orthorhombic Al2 As1 Ga2 N3 (Cmm2) by GGA-PBEsol => lowest optical phonon at the zone centre (negative if imaginary) 130.8 cm⁻¹, mean linear thermal expansion coefficient at 300 K 5.147 10⁻⁶/K, mean Grüneisen parameter at 300 K 0.916, heat capacity at constant pressure at 300 K 154.40 J/(mol K), entropy at 298.15 K 151.12 J/(mol K)
trigonal N2 S1 Zr2 (P-3m1) by GGA-PBEsol => lowest optical phonon at the zone centre (negative if imaginary) 161.6 cm⁻¹, mean linear thermal expansion coefficient at 300 K 6.792 10⁻⁶/K, thermal expansion coefficient across the c axis at 300 K 5.486 10⁻⁶/K, thermal expansion coefficient along the c axis at 300 K 9.405 10⁻⁶/K, mean Grüneisen parameter at 300 K 1.517, heat capacity at constant pressure at 300 K 98.35 J/(mol K)
monoclinic Se2 Zr1 (P21/m) by GGA-PBEsol => lowest optical phonon at the zone centre (negative if imaginary) 77.98 cm⁻¹, mean linear thermal expansion coefficient at 300 K 10.09 10⁻⁶/K, mean Grüneisen parameter at 300 K 1.167, heat capacity at constant pressure at 300 K 71.91 J/(mol K), entropy at 298.15 K 106.41 J/(mol K)
RuPt3 (Pmmm) by PET-OMAD-S (machine-learned potential) => lowest optical phonon at the zone centre (negative if imaginary) 99.95 cm⁻¹, mean linear thermal expansion coefficient at 300 K 7.904 10⁻⁶/K, mean Grüneisen parameter at 300 K 2.408, heat capacity at constant pressure at 300 K 97.40 J/(mol K), entropy at 298.15 K 144.80 J/(mol K)
cubic Sn1 Ti3 (Pm-3n) by PET-OMAD-S (machine-learned potential) => lowest optical phonon at the zone centre (negative if imaginary) 89.97 cm⁻¹, mean linear thermal expansion coefficient at 300 K 11.46 10⁻⁶/K, mean Grüneisen parameter at 300 K 1.666, heat capacity at constant pressure at 300 K 96.00 J/(mol K), entropy at 298.15 K 130.44 J/(mol K)
cubic Co1 Ru1 Sc2 (Fm-3m) by PET-OMAD-S (machine-learned potential) => lowest optical phonon at the zone centre (negative if imaginary) 181.5 cm⁻¹, mean linear thermal expansion coefficient at 300 K 9.552 10⁻⁶/K, mean Grüneisen parameter at 300 K 1.506, heat capacity at constant pressure at 300 K 93.88 J/(mol K), entropy at 298.15 K 117.52 J/(mol K)
Sc2IrGa (Fm-3m) by GGA-PBEsol => lowest optical phonon at the zone centre (negative if imaginary) 84.27 cm⁻¹, mean linear thermal expansion coefficient at 300 K 12.10 10⁻⁶/K, mean Grüneisen parameter at 300 K 2.064, heat capacity at constant pressure at 300 K 97.32 J/(mol K), entropy at 298.15 K 147.00 J/(mol K)
Sr2CaSe3 (P-3m1) by r²SCAN => lowest optical phonon at the zone centre (negative if imaginary) 79.95 cm⁻¹, mean linear thermal expansion coefficient at 300 K 13.95 10⁻⁶/K, thermal expansion coefficient across the c axis at 300 K 13.99 10⁻⁶/K, thermal expansion coefficient along the c axis at 300 K 13.86 10⁻⁶/K, mean Grüneisen parameter at 300 K 1.442, heat capacity at constant pressure at 300 K 147.24 J/(mol K)
tetragonal Co2 Nb1 Rh1 (P4/mmm) by PET-OMAD-S (machine-learned potential) => lowest optical phonon at the zone centre (negative if imaginary) 156.1 cm⁻¹, mean linear thermal expansion coefficient at 300 K 3.851 10⁻⁶/K, mean Grüneisen parameter at 300 K 0.851, heat capacity at constant pressure at 300 K 93.12 J/(mol K), entropy at 298.15 K 114.64 J/(mol K)
tetragonal Cd2 Mg1 S1 Te2 (I-4m2) by PET-OMAD-S (machine-learned potential) => lowest optical phonon at the zone centre (negative if imaginary) 35.54 cm⁻¹, mean linear thermal expansion coefficient at 300 K 3.309 10⁻⁶/K, mean Grüneisen parameter at 300 K 0.333, heat capacity at constant pressure at 300 K 142.56 J/(mol K), entropy at 298.15 K 249.24 J/(mol K)
orthorhombic S1 Se1 Si1 (I212121) by PET-OMAD-S (machine-learned potential) => lowest optical phonon at the zone centre (negative if imaginary) 63.68 cm⁻¹, mean linear thermal expansion coefficient at 300 K 21.50 10⁻⁶/K, mean Grüneisen parameter at 300 K 0.940, heat capacity at constant pressure at 300 K 65.43 J/(mol K), entropy at 298.15 K 86.85 J/(mol K)
cubic Ir1 Mg1 Pt1 Sc1 (F-43m) by r²SCAN => lowest optical phonon at the zone centre (negative if imaginary) 124.1 cm⁻¹, mean linear thermal expansion coefficient at 300 K 10.11 10⁻⁶/K, mean Grüneisen parameter at 300 K 1.978, heat capacity at constant pressure at 300 K 94.76 J/(mol K), entropy at 298.15 K 130.04 J/(mol K)
cubic Mo1 Ta1 W2 (Fm-3m) by GGA-PBEsol => lowest optical phonon at the zone centre (negative if imaginary) 170.7 cm⁻¹, mean linear thermal expansion coefficient at 300 K 4.646 10⁻⁶/K, mean Grüneisen parameter at 300 K 1.611, heat capacity at constant pressure at 300 K 95.80 J/(mol K), entropy at 298.15 K 126.72 J/(mol K)
cubic Mo1 V3 (Fm-3m) by PET-OMAD-S (machine-learned potential) => lowest optical phonon at the zone centre (negative if imaginary) 196.7 cm⁻¹, mean linear thermal expansion coefficient at 300 K 8.164 10⁻⁶/K, mean Grüneisen parameter at 300 K 1.603, heat capacity at constant pressure at 300 K 93.48 J/(mol K), entropy at 298.15 K 115.28 J/(mol K)
orthorhombic Ge1 Si4 Sn1 (Imm2) by r²SCAN => lowest optical phonon at the zone centre (negative if imaginary) 82.47 cm⁻¹, mean linear thermal expansion coefficient at 300 K 3.539 10⁻⁶/K, mean Grüneisen parameter at 300 K 0.549, heat capacity at constant pressure at 300 K 127.56 J/(mol K), entropy at 298.15 K 149.16 J/(mol K)
orthorhombic Hg1 P2 (Pna21) by GGA-PBEsol => lowest optical phonon at the zone centre (negative if imaginary) 41.51 cm⁻¹, mean electronic relative permittivity 13.21, mean linear thermal expansion coefficient at 300 K 8.699 10⁻⁶/K, mean Grüneisen parameter at 300 K 1.051, heat capacity at constant pressure at 300 K 66.63 J/(mol K), entropy at 298.15 K 98.40 J/(mol K)
cubic As3 Bi1 Ga4 (P-43m) by PET-OMAD-S (machine-learned potential) => lowest optical phonon at the zone centre (negative if imaginary) 53.73 cm⁻¹, mean linear thermal expansion coefficient at 300 K 5.980 10⁻⁶/K, mean Grüneisen parameter at 300 K 0.626, heat capacity at constant pressure at 300 K 189.52 J/(mol K), entropy at 298.15 K 294.40 J/(mol K)
tetragonal Al4 As2 P1 Sb1 (I-4) by PET-OMAD-S (machine-learned potential) => lowest optical phonon at the zone centre (negative if imaginary) 86.67 cm⁻¹, mean linear thermal expansion coefficient at 300 K 3.714 10⁻⁶/K, mean Grüneisen parameter at 300 K 0.474, heat capacity at constant pressure at 300 K 176.32 J/(mol K), entropy at 298.15 K 221.84 J/(mol K)
rhombohedral Ga1 In1 N4 Sc2 (R-3m) by GGA-PBEsol => lowest optical phonon at the zone centre (negative if imaginary) 90.89 cm⁻¹, mean linear thermal expansion coefficient at 300 K 9.911 10⁻⁶/K, thermal expansion coefficient across the c axis at 300 K 9.726 10⁻⁶/K, thermal expansion coefficient along the c axis at 300 K 10.28 10⁻⁶/K, mean Grüneisen parameter at 300 K 2.064, heat capacity at constant pressure at 300 K 161.52 J/(mol K)
monoclinic As1 Ir1 Sb1 (P21/c) by GGA-PBEsol => lowest optical phonon at the zone centre (negative if imaginary) 86.84 cm⁻¹, mean linear thermal expansion coefficient at 300 K 6.029 10⁻⁶/K, mean Grüneisen parameter at 300 K 1.393, heat capacity at constant pressure at 300 K 70.62 J/(mol K), entropy at 298.15 K 94.17 J/(mol K)
PbGeSi4 (Imm2) by PET-OMAD-S (machine-learned potential) => lowest optical phonon at the zone centre (negative if imaginary) 54.94 cm⁻¹, mean linear thermal expansion coefficient at 300 K 3.797 10⁻⁶/K, mean Grüneisen parameter at 300 K 0.495, heat capacity at constant pressure at 300 K 130.56 J/(mol K), entropy at 298.15 K 172.32 J/(mol K)
ScCuSe2 (C2/m) by GGA-PBEsol => lowest optical phonon at the zone centre (negative if imaginary) 74.79 cm⁻¹, mean linear thermal expansion coefficient at 300 K 13.72 10⁻⁶/K, mean Grüneisen parameter at 300 K 1.315, heat capacity at constant pressure at 300 K 96.16 J/(mol K), entropy at 298.15 K 139.76 J/(mol K)
cubic Ir1 Nb1 Pb1 (F-43m) by PET-OMAD-S (machine-learned potential) => lowest optical phonon at the zone centre (negative if imaginary) 157.4 cm⁻¹, mean linear thermal expansion coefficient at 300 K 4.402 10⁻⁶/K, mean Grüneisen parameter at 300 K 1.134, heat capacity at constant pressure at 300 K 72.06 J/(mol K), entropy at 298.15 K 113.52 J/(mol K)
trigonal Al5 Ga1 N3 P3 (P3m1) by GGA-PBEsol => lowest optical phonon at the zone centre (negative if imaginary) 57.69 cm⁻¹, mean linear thermal expansion coefficient at 300 K 2.758 10⁻⁶/K, mean Grüneisen parameter at 300 K 0.450, heat capacity at constant pressure at 300 K 231.4 J/(mol K), entropy at 298.15 K 237.4 J/(mol K)
Si-III, at 2 GPa by r²SCAN => lowest optical phonon at the zone centre (negative if imaginary) 173.7 cm⁻¹, heat capacity at constant pressure at 300 K 20.13 J/(mol K), entropy at 298.15 K 19.81 J/(mol K) [experimental value: Si (cubic, Fd-3m) at ambient pressure: heat capacity = 20 J/(mol K) (single crystal); Si (diamond, Fd-3m) at ambient pressure: standard entropy = 4.497 cal/(mol K) (298 K)]
orthorhombic Al2 Ni1 Sc1 (Cmcm) by r²SCAN => lowest optical phonon at the zone centre (negative if imaginary) 164.4 cm⁻¹, mean linear thermal expansion coefficient at 300 K 9.977 10⁻⁶/K, mean Grüneisen parameter at 300 K 1.427, heat capacity at constant pressure at 300 K 91.16 J/(mol K), entropy at 298.15 K 98.96 J/(mol K)
tetragonal Al1 Mo1 Ni2 (P4/mmm) by r²SCAN => lowest optical phonon at the zone centre (negative if imaginary) 160.5 cm⁻¹, mean linear thermal expansion coefficient at 300 K 9.839 10⁻⁶/K, mean Grüneisen parameter at 300 K 2.018, heat capacity at constant pressure at 300 K 94.28 J/(mol K), entropy at 298.15 K 111.92 J/(mol K)
rhombohedral B2 P1 Sb1 (R3m) by r²SCAN => lowest optical phonon at the zone centre (negative if imaginary) 156.5 cm⁻¹, mean linear thermal expansion coefficient at 300 K 4.470 10⁻⁶/K, thermal expansion coefficient across the c axis at 300 K 4.935 10⁻⁶/K, thermal expansion coefficient along the c axis at 300 K 3.539 10⁻⁶/K, mean Grüneisen parameter at 300 K 0.901, heat capacity at constant pressure at 300 K 68.36 J/(mol K)
rhombohedral Ca1 Hg1 O2 (R-3m) by r²SCAN => lowest optical phonon at the zone centre (negative if imaginary) 115.5 cm⁻¹, mean linear thermal expansion coefficient at 300 K 8.315 10⁻⁶/K, thermal expansion coefficient across the c axis at 300 K 11.34 10⁻⁶/K, thermal expansion coefficient along the c axis at 300 K 2.261 10⁻⁶/K, mean Grüneisen parameter at 300 K 0.862, heat capacity at constant pressure at 300 K 83.64 J/(mol K)
cubic Al1 O6 Sr2 Ti1 (Fm-3m) by GGA-PBEsol => lowest optical phonon at the zone centre (negative if imaginary) 144.4 cm⁻¹, mean linear thermal expansion coefficient at 300 K 9.509 10⁻⁶/K, mean Grüneisen parameter at 300 K 1.676, heat capacity at constant pressure at 300 K 204.7 J/(mol K), entropy at 298.15 K 201.8 J/(mol K)
monoclinic Ge1 O8 Si3 (C2/m) by GGA-PBEsol => lowest optical phonon at the zone centre (negative if imaginary) 200.9 cm⁻¹, mean linear thermal expansion coefficient at 300 K 4.490 10⁻⁶/K, mean Grüneisen parameter at 300 K 1.214, heat capacity at constant pressure at 300 K 179.8 J/(mol K), entropy at 298.15 K 114.79 J/(mol K)
orthorhombic Ag1 Mo3 (Cmmm) by PET-OMAD-S (machine-learned potential) => lowest optical phonon at the zone centre (negative if imaginary) 22.12 cm⁻¹, mean linear thermal expansion coefficient at 300 K 8.099 10⁻⁶/K, mean Grüneisen parameter at 300 K 2.056, heat capacity at constant pressure at 300 K 95.64 J/(mol K), entropy at 298.15 K 132.16 J/(mol K)